| Crystal | Space group | Method | Remark | Result |
|---|---|---|---|---|
| K2TlNpF8 | I-4m2 | DFT-HSE06 | - | theoretical smallest valence-to-conduction band separation at the same k-point 1.93 eV |
| TmPm₂Cs₃Te₆ | C2/m | DFT-HSE06 | 4f levels left out | theoretical smallest valence-to-conduction band separation at the same k-point 2.47 eV; theoretical fundamental gap including spin–orbit effects 1.59 eV; theoretical min. direct gap (incl. SOC) 2.35 eV |